{"formula": "Cs2Ge4S10Zn", "sg": "No. 82", "case": "start: r²SCAN", "xc": "derived from DFT (r2SCAN)", "E_g (r2SCAN starting point of G0W0) [eV]": 3.09}